DFT results

Task: estimate the DFT (r2SCAN) result for melt-quenched amorphous Fe60Y25Si8B7 (remark: a learned potential made the glass).
Answer: density 5.969 g/cm³ and formation energy -0.005 eV/atom

Task: estimate the DFT (r2SCAN) result for Ti4C3Sb (R-3m, no. 166).
Answer: density 5.75 g/cm³, cohesive energy 6.38 eV/atom and states at Fermi level 0.612 per eV per atom